First-principles data

Al3NAs2 (I-4m2) by AM05 → unit cell volume 212.3 Å³, number of atoms in the cell 12
CsO4Br (#141) by LDA → conventional cell volume (Z = 4) 414.9 Å³
B2 IrAl (Pm-3m) by M06-SX → cell volume 26.66 Å³, number of atoms in the cell 2, volume per atom 13.33 Å³
ZrTiCl8 (#3) by PBE+D3(BJ) → conventional cell volume 261.9 Å³, number of formula units Z 1
VPtNi (Imm2) by MACE-MPA-0 (machine-learned potential) → unit cell volume (Z = 2) 79.26 Å³, volume per atom 13.21 Å³
Mn4Al3 (I4/mmm) by PBEsol → volume of the conventional unit cell 164.0 Å³, number of formula units Z 2
Nb12Sn2GeSb (#202) by r2SCAN → unit cell volume (Z = 4) 1165 Å³
Mn4Fe2Ga3 (#164) by r2SCAN → volume of the conventional unit cell (9 atoms) 122.3 Å³, volume per atom 13.59 Å³
SbGaNAs (Pmm2) by PBE+D3(BJ) → conventional cell volume (Z = 1) 77.01 Å³, volume per atom 19.25 Å³
chalcopyrite LiAlTe2 by LDA → unit cell volume 459.0 Å³, number of formula units Z 4, volume per atom 28.68 Å³
rock-salt HfC by TPSS → volume of the conventional unit cell 99.94 Å³, number of formula units Z 4
Li5TlS4 (#164) by PBEsol → conventional cell volume 365.8 Å³, number of atoms in the cell 20, volume per atom 18.29 Å³
CdO (#216) by LAK → conventional cell volume 137.6 Å³, number of formula units Z 4, volume per atom 17.20 Å³
Cd4SnSTe2Se2 (#12) by PBEsol → unit cell volume 484.5 Å³, number of formula units Z 2
NiAgIn4 (#123) by SevenNet-l3i5 (machine-learned potential) → unit cell volume (Z = 1) 137.5 Å³
hcp Re (P63/mmc) by B3LYP → unit-cell volume (2 atoms) 30.10 Å³
Ir3Sn2Pb (#155) by PET-OMat-S (machine-learned potential) → unit cell volume (hexagonal axes) 738.0 Å³, number of atoms in the cell 36
K2NaOBr (#123) by MACE-MPA-0 (machine-learned potential) → cell volume (5 atoms) 131.5 Å³
Hg2TeS (#115) by Stillinger-Weber (force field) → conventional cell volume (4 atoms) 116.3 Å³
Mn2Al3Si2 (#139) by r2SCAN → unit cell volume (14 atoms) 174.2 Å³
CsNaHgF6 (P312) by HSE06 → volume of the conventional unit cell (Z = 1) 193.5 Å³
KFeCl4 (#40) by PBE → volume of the unit cell 811.0 Å³, number of formula units Z 4
TeAsI (#11) by HSE06+D3(BJ) → conventional cell volume 182.1 Å³, number of formula units Z 2
LiCaMg3B3N6 (#166) by r2SCAN → cell volume V (hexagonal axes, 42 atoms) 445.9 Å³
Hg8Cd7PtO16 (#12) by r2SCAN → unit cell volume 992.6 Å³, number of atoms in the cell 64
Tl2NiO4 (#46) by r2SCAN+U → volume of the conventional unit cell (Z = 4) 390.0 Å³
Sn2HfTiO6 (#107) by PBEsol → volume of the unit cell 265.7 Å³, number of formula units Z 2
ReGa2Ge (#14) by PBE → unit-cell volume (16 atoms) 299.5 Å³
A-type Y2O3 by PBEsol → cell volume (Z = 1) 66.25 Å³
Mo2Re (#164) by r2SCAN → unit cell volume 45.99 Å³, number of atoms in the cell 3, volume per atom 15.33 Å³
Rb2KNbO4 (I-42m) by PBEsol → unit-cell volume (Z = 2) 367.3 Å³
TiO(SO4) (#62) by r2SCAN → volume of the conventional unit cell (Z = 4) 384.4 Å³